Calculated properties

Calculations on AcTa2O6 in #123 with r²SCAN+rVV10 yield a unit cell volume of 127.4 Å³ and a number of atoms in the cell of 9. Calculations on W6Co7 in #166 with DFT (PBE) yield a unit cell volume (hexagonal axes) of 499.6 Å³ and a number of atoms in the cell of 39. With DFT (r2SCAN), we obtain for HgBe3Se3Te in #156 a unit cell volume (8 atoms) of 174.2 Å³. Calculations on LiCoO2 (LCO) in #194 with PET-OMat-S (machine-learned potential) yield a cell volume of 66.78 Å³ and a number of formula units Z of 2. Calculations on NaLu2F7 in #5 with DFT (r2SCAN) yield a cell volume V of 489.6 Å³ and a number of formula units Z of 4. Calculations on K2ReI6 (potassium hexaiodorhenate(IV)) in #225 with r²SCAN+rVV10 yield a conventional cell volume of 1401 Å³ and a number of atoms in the cell of 36. With r²SCAN+rVV10, we obtain for Rb6CuZnNb3Te12 in #2 a volume of the conventional unit cell of 1760 Å³, a number of formula units Z of 2 and a volume per atom of 38.25 Å³. With MACE-MPA-0 (machine-learned potential), we obtain for Ti3Nb2Cr3N8 in #6 a unit cell volume (16 atoms) of 151.2 Å³ and a volume per atom of 9.448 Å³. Calculations on GeNb3Te3 in #176 with r²SCAN+rVV10 yield a conventional cell volume (14 atoms) of 342.6 Å³. With DFT (r2SCAN), we obtain for GeSi2C3 in #8 a unit cell volume (Z = 2) of 135.9 Å³. Calculations on ScNbPt2Sn2 in #122 with DFT (PBE) yield a unit cell volume of 507.8 Å³ and a number of atoms in the cell of 24. With DFT (PBEsol), we obtain for IrPt2AgAl4 in #47 a volume of the conventional unit cell of 115.3 Å³ and a number of formula units Z of 1.